Calculated properties

At the r2SCAN meta-GGA level, K₆OSeS [P3m1, trigonal] ((1,1) superlattice) (remark: doubtful) shows a m_h* (harmonic average over directions) of 1.830 m_0.
According to r2SCAN meta-GGA, Ir₆HfSc₅ [Immm, orthorhombic] has a ρλ figure of merit along the worst transport axis of 39.6 ×10⁻¹⁶ Ω m².
At the r²SCAN+rVV10 level, RbIrCl6 [R-3m] shows a n(Rb 4p) per atom summed over filled states of 6.0, an occupied Rb 4p band center relative to the valence band maximum of -9.02 eV, a n(Ir 5d) per atom summed over filled states of 6.9, an occupied Ir 5d band center relative to the valence band maximum of -3.76 eV, a n(Cl 3p) per atom summed over filled states of 5.3 and an occupied Cl 3p band center relative to the valence band maximum of -2.15 eV.
At the r²SCAN+rVV10 level, Al₂LaSr₂Sb₄ [C2/m, monoclinic] shows a second-order elastic constant C11 of 74.4 GPa, a second-order elastic constant C12 of 20.5 GPa, a second-order elastic constant C13 of 19.7 GPa, a second-order elastic constant C22 of 65.1 GPa, a second-order elastic constant C23 of 36.4 GPa and a second-order elastic constant C33 of 65.0 GPa.
At the r2SCAN meta-GGA level, Ba3Zn2Ge3 [Cmcm] shows a D(E_F) of 0.022 per eV per atom.
At the r²SCAN+rVV10 level, amorphous GaSiInOx (Ga:Si:In = 83:9:8) (remark: a learned potential made the glass) shows a volumetric mass density of 5.054 g/cm^3, a Young's modulus of 108.419 GPa, an average number of nearest neighbors per cation of 4.565, an average bond length of 1.896 Å and a ΔE_f of -2.079 eV per atom.
At the LDA (VWN) level, hexagonal close-packed ruthenium shows a N(E) within ~0.4 eV of E_F of 0.813 states/eV per atom.
At the r2SCAN meta-GGA level, calcium tantalum oxynitride [Pmc2₁, orthorhombic] (temp. 600 K) shows a phonon thermal conductivity along the a axis of 2.5 W/m·K, a phonon thermal conductivity along b of 2.1 W/m·K and a lattice thermal conductivity along the c axis of 2.9 W/m·K.
At the r2SCAN meta-GGA level, Ga₄Ag₃ [P1̄, triclinic] shows an optical dielectric constant (real part, 633 nm) of -23 and an optical dielectric constant (imaginary part, 633 nm) of 27.
According to G₀W₀@r²SCAN+U with spin-orbit coupling, Ni₄SrO₈ [R3̄m, rhombohedral] (start: r²SCAN+U) has a spin splitting of the conduction band edge (G0W0 on r2SCAN+U with SOC) of 0.00 eV.
According to r2SCAN meta-GGA, ScSrB₁₂ [P4/mmm, tetragonal] has an unscreened Drude plasma energy of 3.07 eV, a minimum unscreened plasma energy over polarizations of 2.30 eV, a lowest volume plasmon energy E_p of 1.16 eV, an energy width of the transparent range above the plasmon of 0.37 eV, a solar absorptance of an opaque sample of 65 % and a daylight transmission at 10 nm thickness of 47 %.
According to r²SCAN+rVV10, selenium dioxide [Pna2₁, orthorhombic] has a modulus of elasticity in shear of 16 GPa and a Young's modulus of 39 GPa.